[BEEF-vdW] SnZrSSe3 [P3m1]: ΔHf = -0.9 eV atom⁻¹
[r²SCAN] Sr2Au4In3 [Cmce]: ΔHf = -0.6 eV atom⁻¹
[MACE-MPA-0 (machine-learned potential)] monoclinic NiPtRu4 [Cm, no. 8], Cm order with 50% unlike pairs: ΔHf = 0.1 eV atom⁻¹
[r²SCAN] Ti2FeRh5 [Pbam]: ΔHf = -0.6 eV atom⁻¹